the study of adsorption in HSE06 (starting from r2SCAN's structures) predicts that the (001) sigma-phase Ta₂Ir surface has an adsorption energy of O by HSE06 of -2.739 eV.